DFT results

Calculations on monoclinic GdBi$_2$AuO$_6$ (space group P2/m) with DFT-r2SCAN yield a volume of the conventional unit cell of 150.7 Å³ and a number of formula units Z of 1. With PET-OMat-S (machine-learned potential), we obtain for tetragonal BiAsO$_4$ (space group I4$_1$/a) a volume of the conventional unit cell of 314.5 Å³, a number of atoms in the cell of 24 and a volume per atom of 13.11 Å³. Calculations on cubic TiPt$_2$Al (space group Fm-3m) with DFT-r2SCAN yield a volume of the conventional unit cell (Z = 4) of 243.1 Å³. With DFT-r2SCAN, we obtain for monoclinic RbTa(PO$_4$)$_2$ (space group C2/c) a volume of the conventional unit cell (Z = 4) of 763.7 Å³. Calculations on orthorhombic Co$_2$N (space group Pnnm) with r2SCAN+rVV10 yield a volume of the conventional unit cell of 54.42 Å³, a number of atoms in the cell of 6 and a volume per atom of 9.070 Å³. Calculations on Mg3HgO4 (space group P-6m2) with AM05 yield a volume of the conventional unit cell of 104.6 Å³ and a number of formula units Z of 1. With PET-OMat-S (machine-learned potential), we obtain for trigonal RuCoNiAl$_3$ (space group P3m1) a volume of the conventional unit cell of 74.46 Å³ and a number of formula units Z of 1. With TM, we obtain for cubic ZnPb$_3$Si$_2$ (space group Pn-3m) a volume of the conventional unit cell (Z = 2) of 308.9 Å³. Calculations on KH2PO4 (space group Fdd2) with DFT-r2SCAN yield a volume of the conventional unit cell of 774.4 Å³ and a number of formula units Z of 8. Calculations on CsAgCl2 (space group I-4m2) with DFT-HSE06 yield a volume of the conventional unit cell (8 atoms) of 253.4 Å³ and a volume per atom of 31.68 Å³. With WC, we obtain for wurtzite ZnSe a volume of the conventional unit cell (4 atoms) of 89.61 Å³ and a volume per atom of 22.40 Å³. Calculations on tetragonal MgY$_4$Ga$_3$ (space group P4/mmm) with DFT (LDA) yield a volume of the conventional unit cell of 175.6 Å³ and a number of formula units Z of 1. Calculations on Li4ZnIrO6 (space group Cm, #8) with DFT-r2SCAN yield a volume of the conventional unit cell (Z = 2) of 233.3 Å³. Calculations on tetragonal LaRu$_2$Si$_2$ (space group I4/mmm) with DFT-PBE yield a volume of the conventional unit cell (10 atoms) of 180.7 Å³. With PET-OMAD-S (machine-learned potential), we obtain for tetragonal TiRuPtAl (space group P4mm) a volume of the conventional unit cell (Z = 1) of 56.82 Å³. With PET-MAD-S 1.6 (machine-learned potential), we obtain for orthorhombic WMo$_3$ (space group Immm) a volume of the conventional unit cell of 127.0 Å³, a number of atoms in the cell of 8 and a volume per atom of 15.87 Å³.